Calculated properties

Compound & Symmetry & Case & Theory & Remark & Result \\
\hline
Si1 Ti2 & I4/mcm & lattice parameters set to Ti₂Ge values & r²SCAN & - & bulk modulus 122 GPa \\
CsRb3Au6S5 & P31m & - & r²SCAN+rVV10 & - & quadrupole coupling size (Rb) 7.15 MHz; highest NQR line (Rb) 3.99 MHz \\
Ba1 Ni1 Pu1 S3 & Cmcm & - & HSE06 & - & calculated gap of one spin 2.15 eV \\
Ni1 Rh3 Sb4 Sr2 & P4̄m2 & - & r²SCAN & - & absorption of a small sphere in water (400 to 700 nm) 30 μm²/μm³; absorption of a small sphere in water (700 to 1350 nm) 7.6 μm²/μm³ \\
B2 Fe1 O6 Ti1 & C2/c & - & r²SCAN+U & - & volume 8 Å³/atom \\
N2 Sr1 U1 & R3̄m & - & r²SCAN & - & nearest neighbours (U–N) 2.38 Å; nearest neighbours (Sr–N) 2.75 Å \\
B1 Ga1 P2 & R3m & - & HSE06 & - & calculated band gap 1.2 eV \\
Al2 Co1 Ru1 & P4/mmm & - & r²SCAN & metallic, and in good metals electrons carry most of the heat & bulk over shear modulus 1.40; longitudinal sound speed 6.96 km/s; transverse sound speed 4.21 km/s; mean sound speed 4.65 km/s; Debye temperature 597 K; minimum lattice thermal conductivity 1.6 W/(m K) \\
Sc4Au3In & R-3m & +2% biaxial strain in the (10-10) plane, other dimensions held & r²SCAN & - & calculated band gap 0.0 eV \\
O5 Os4 & Cmcm & lattice parameters set to Fe₄O₅ values & r²SCAN+rVV10 & - & calculated band gap 0.0 eV \\
Cu1 Ge4 Rh3 Y2 & P4̄m2 & - & r²SCAN & - & elastic constant (C11) 184 GPa; elastic constant (C12) 90.5 GPa; elastic constant (C13) 134 GPa; elastic constant (C33) 179 GPa; elastic constant (C44) 45.3 GPa; elastic constant (C66) 17.8 GPa \\
Ag1 Cl2 F4 Ir1 & C2/m & - & r²SCAN & - & states at the Fermi level 0.38 per eV per atom \\
O6 Sn1 Ti2 & P4₂/mnm & - & G₀W₀@r²SCAN (with r²SCAN's spin-orbit coupling added) & - & calculated excess of the least direct gap over the band gap by G0W0 with spin-orbit coupling 0.00 eV \\
Ag2HgGeTe2S2 & C2 & - & r²SCAN+rVV10 & - & elastic constant (C44) 18.8 GPa; elastic constant (C55) 12.2 GPa; elastic constant (C66) 19.3 GPa; elastic constant (C15) -5.1 GPa; elastic constant (C25) 0.7 GPa; elastic constant (C35) 5.6 GPa \\
Ba1 S3 Sn2 & C2/c & - & r²SCAN+rVV10 & - & calculated band gap 1.2 eV \\
Al1 Ca6 In5 & Cmmm & - & r²SCAN & - & energy of formation -0.5 eV/atom \\